Simulation summary

DFT-PBE predicts that WSiAs (P4/nmm, tetragonal) has a unit cell volume of 94.10 Å³ and a number of atoms in the cell of 6.
SevenNet-l3i5 (machine-learned potential) predicts that V₅CuFe₄ (P4/mmm, tetragonal) (remark: doubtful: it relaxed to a cell whose proportions differ from the given one's by over 8%) has a unit cell volume (10 atoms) of 122.1 Å³ and a volume per atom of 12.21 Å³.
EAM (force field) predicts that TaW₄ (P1̄, triclinic) has a unit cell volume of 81.03 Å³ and a number of atoms in the cell of 5.
DFT-r2SCAN gives Al3Ga5As8 (Cm) a unit cell volume of 729.6 Å³ and a number of formula units Z of 2.
MACE-MPA-0 (machine-learned potential) predicts that TaIrO₄ (C2/m, monoclinic) has a unit cell volume of 325.9 Å³ and a number of formula units Z of 4.
DFT-r2SCAN gives TaWMoCo₅ (Amm2, orthorhombic) (remark: doubtful) a unit cell volume of 200.4 Å³ and a number of atoms in the cell of 16.
MACE-MPA-0+D3(BJ) (machine-learned potential) gives anatase TiO2 (I41/amd) a unit cell volume of 139.0 Å³ and a number of atoms in the cell of 12.
DFT-r2SCAN predicts that La₄Pd₃Rh (Cm, monoclinic) has a unit cell volume (16 atoms) of 400.7 Å³ and a volume per atom of 25.05 Å³.
DFT (LDA) predicts that Hf₄N (Pm3̄m, cubic) has a unit cell volume of 84.97 Å³ and a number of formula units Z of 1.
DFT-PBEsol predicts that W₃Zn₂CdGe₆ (Fmmm, orthorhombic) has a unit cell volume (48 atoms) of 756.6 Å³.
HSE06+D3(BJ) predicts that As₂Sb₂S₃ (R3̄m, rhombohedral) has a unit cell volume (hexagonal axes, 21 atoms) of 452.0 Å³.
DFT-PBEsol predicts that Ga₃AlSb₄ (Cm, monoclinic) has a unit cell volume of 458.8 Å³ and a number of atoms in the cell of 16.
DFT-r2SCAN predicts that Ti₂NbAu (Ama2, orthorhombic) has a unit cell volume (16 atoms) of 269.6 Å³.
DFT-r2SCAN gives SrCu₂Al₃ (P6/mmm, hexagonal) a unit cell volume of 107.4 Å³ and a number of formula units Z of 1.
DFT-HSE06 gives Sc₃Al₅O₁₂ (Ia3̄d, cubic) a unit cell volume of 1586 Å³ and a number of formula units Z of 8.
DFT (LDA) gives In₂SnGeTe₄ (P2/m, monoclinic) a unit cell volume (8 atoms) of 225.7 Å³.
DFT-r2SCAN gives NiZrN2 (Cmcm) a unit cell volume (Z = 4) of 174.4 Å³ and a volume per atom of 10.90 Å³.
MACE-MPA-0 (machine-learned potential) predicts that rutile-type tantalum(IV) oxide has a unit cell volume of 71.71 Å³ and a number of formula units Z of 2.
DFT-r2SCAN gives SnHgZn3S3Te2 (Cm) a unit cell volume (Z = 2) of 517.5 Å³.
r²SCAN+D4 predicts that Ag₃BiSe₃ (R3c, rhombohedral) has a unit cell volume (hexagonal axes) of 1019 Å³ and a number of atoms in the cell of 42.
r²SCAN+rVV10 gives 4H-metallic silver a unit cell volume (4 atoms) of 68.18 Å³.
DFT-r2SCAN gives Ga₂Ti₄N₃ (R3̄m, rhombohedral) a unit cell volume (hexagonal axes) of 325.1 Å³ and a number of formula units Z of 3.
MACE-MPA-0 (machine-learned potential) gives Ta2SnO6 (C2/m) a unit cell volume (18 atoms) of 269.2 Å³.
SevenNet-l3i5 (machine-learned potential) predicts that Mn₃Cd₁₁ (C2/m, monoclinic) has a unit cell volume of 554.6 Å³ and a number of formula units Z of 2.
DFT-r2SCAN predicts that FeCo3 (P63/mmc) has a unit cell volume of 88.24 Å³, a number of formula units Z of 2 and a volume per atom of 11.03 Å³.
r²SCAN+rVV10 gives CaZn₂O₃ (Immm, orthorhombic) a unit cell volume of 136.3 Å³ and a number of formula units Z of 2.
DFT-HSE06 predicts that Pd₃Ag₆Sn₂Bi (P3m1, trigonal) has a unit cell volume (Z = 1) of 223.0 Å³ and a volume per atom of 18.59 Å³.
PET-OMat-S (machine-learned potential) predicts that Sc₄FeAl₃ (P4/mmm, tetragonal) has a unit cell volume of 146.9 Å³ and a number of formula units Z of 1.
SevenNet-0 (machine-learned potential) predicts that Au₃AsS₃ (R3c, rhombohedral) has a unit cell volume (hexagonal axes, 42 atoms) of 1008 Å³.
vdW-DF-C09 predicts that Ba₂BiTaO₆ (P2₁/c, monoclinic) has a unit cell volume (Z = 2) of 313.1 Å³ and a volume per atom of 15.65 Å³.
DFT-r2SCAN gives Ta₇Ir (Pm3̄, cubic) a unit cell volume of 141.1 Å³ and a number of formula units Z of 1.
PET-OMat-S+D3(BJ) (machine-learned potential) predicts that YGa6As7 (R3m) has a unit cell volume (hexagonal axes) of 1017 Å³ and a number of atoms in the cell of 42.